First-principles data

DFT-r2SCAN predicts that NiZrBC (P4/nmm, no. 129) (face: (0 0 1)) has a surface energy of the most stable (001) termination of 1.84 J m-2 and a work function of the most stable (001) termination of 3.69 eV.